r²SCAN predicts that ThPb3 (Pm-3m) has a heat capacity at constant volume (50 K) of 74.0 J/(mol K), a heat capacity at constant volume (100 K) of 92.0 J/(mol K), a heat capacity at constant volume (200 K) of 97.6 J/(mol K), a heat capacity at constant volume (298 K) of 98.8 J/(mol K), a heat capacity at constant volume (600 K) of 99.6 J/(mol K) and a heat capacity at constant volume (1000 K) of 99.6 J/(mol K).
r²SCAN gives MoScB$_4$ (Immm, no. 71) a hull distance of 35 meV atom⁻¹, a cohesive energy of the solid of 6.48 eV atom⁻¹, a D(E$_F$) of 0.31 per eV per atom, a bare Sommerfeld coefficient of 4.38 mJ/(mol K²) and a ρ$_{calc}$ of 5.59 g cm⁻³.
r²SCAN gives Pt$_4$IrTi$_5$ (P4/mmm, no. 123) a hull distance of 23 meV atom⁻¹, a cohesive energy of the solid of 6.30 eV atom⁻¹, a D(E$_F$) of 0.64 per eV per atom, a bare Sommerfeld coefficient of 15.0 mJ/(mol K²), a ρ$_{calc}$ of 13.16 g cm⁻³ and a formation enthalpy with spin-orbit coupling of -0.963 eV atom⁻¹.
PET-OMat, harmonic, on a structure that the potential relaxed and DFT didn't predicts that RuNpMgO$_6$ (P-1, no. 2) has a first phononic band gap edge ratio from a machine-learned interatomic potential (upper/lower, 1 when there is no gap) of 1.03, a zero-point energy from a machine-learned potential of 64.4 meV atom⁻¹ and a vibrational entropy at 298 K from a machine-learning potential of 171.9 J/(mol K).
PBEsol+DMFT predicts that FeLaGe$_3$ (I4mm, no. 107) has a Sommerfeld coefficient γ of 6.815 mJ/(mol K²).
r²SCAN gives IrLaRa$_2$O$_6$ (Fm-3m, no. 225) a hull distance of 0.0 meV atom⁻¹, a cohesive energy of the solid of 5.59 eV atom⁻¹, a D(E$_F$) of 0.33 per eV per atom, a bare Sommerfeld coefficient of 7.8 mJ/(mol K²), a ρ$_{calc}$ of 9.01 g cm⁻³ and a formation enthalpy with spin-orbit coupling of -2.500 eV atom⁻¹.
r²SCAN predicts that Sn$_3$GaNb$_{12}$ (Pmmm, no. 47) has a hull distance of 19 meV atom⁻¹, a cohesive energy of the solid of 5.83 eV atom⁻¹, a D(E$_F$) of 1.47 per eV per atom, a bare Sommerfeld coefficient of 55.5 mJ/(mol K²), a ρ$_{calc}$ of 8.74 g cm⁻³ and a formation enthalpy with spin-orbit coupling of -0.222 eV atom⁻¹.
PET-OMAD-S (machine-learned potential) gives NbNaSe$_2$ (P6$_3$/mmc, no. 194) a lowest ω$_{opt}$(Γ) (< 0 if imaginary) of 39.18 cm^-1, a directionally averaged linear coefficient of thermal expansion (CTE) at 300 K of 13.09 ×10⁻⁶ K⁻¹, an α$_{⊥c}$(300 K) of 7.348 ×10⁻⁶ K⁻¹, a linear thermal expansion coefficient parallel to the c axis at 300 K of 24.57 ×10⁻⁶ K⁻¹, a Grüneisen constant γ at 300 K of 1.293 and a C$_P$(T = 300 K) of 94.88 J/(mol K).
r2SCAN+rVV10 gives amorphous silicon magnesium oxide (Si$_{0.9}$Mg$_{0.1}$O$_{1.9}$) (remark: a learned potential made the glass) a lattice vibrational entropy at 300 K of 1.71 k_B per atom and a zero-point vibrational energy (ZPVE) of 103 meV atom⁻¹.
r²SCAN gives Sn$_4$Au$_3$RhBa$_2$ (P-4m2, no. 115) a hull distance of 39 meV atom⁻¹, a cohesive energy of the solid of 3.90 eV atom⁻¹, a D(E$_F$) of 0.56 per eV per atom, a bare Sommerfeld coefficient of 13.2 mJ/(mol K²), a ρ$_{calc}$ of 9.35 g cm⁻³ and a formation enthalpy with spin-orbit coupling of -0.630 eV atom⁻¹.
a learned potential, harmonic, on a structure that the potential relaxed and DFT didn't predicts that AgInS$_2$O$_8$ (C2/m, no. 12) has a first phononic band gap edge ratio from a machine-learned interatomic potential (upper/lower, 1 when there is no gap) of 1.26, a zero-point energy from a machine-learned potential of 90.3 meV atom⁻¹ and a vibrational entropy at 298 K from a machine-learning potential of 248 J/(mol K).
r²SCAN gives InCu$_4$ (I4/m, no. 87) a hull distance of 40 meV atom⁻¹, a cohesive energy of the solid of 3.58 eV atom⁻¹, a D(E$_F$) of 0.29 per eV per atom, a bare Sommerfeld coefficient of 3.45 mJ/(mol K²) and a ρ$_{calc}$ of 9.17 g cm⁻³.
r²SCAN predicts that AuAgZr$_2$ (Pmma, no. 51) has a hull distance of 0.0 meV atom⁻¹, a cohesive energy of the solid of 4.79 eV atom⁻¹, a D(E$_F$) of 0.54 per eV per atom, a bare Sommerfeld coefficient of 5.08 mJ/(mol K²), a ρ$_{calc}$ of 10.15 g cm⁻³ and a formation enthalpy with spin-orbit coupling of -0.385 eV atom⁻¹.
PBEsol+DMFT predicts that ZnMo$_2$O$_4$ (Fd-3m, no. 227) (+0.75% uniaxial strain along [110]) (remark: doubtful: the k-mesh, or the interpolation on it, may be too coarse) has a Sommerfeld coefficient γ of 6.426 mJ/(mol K²).
PBEsol+DMFT gives Nb$_2$HfCN$_2$ (Immm, no. 71) a Sommerfeld coefficient γ of 5.928 mJ/(mol K²).
r²SCAN predicts that SrAu2Si2 (I4/mmm) has a hull distance of 108 meV atom⁻¹, a cohesive energy of the solid of 4.02 eV atom⁻¹, a D(E$_F$) of 0.41 per eV per atom, a bare Sommerfeld coefficient of 4.85 mJ/(mol K²), a ρ$_{calc}$ of 8.65 g cm⁻³ and a formation enthalpy with spin-orbit coupling of -0.454 eV atom⁻¹.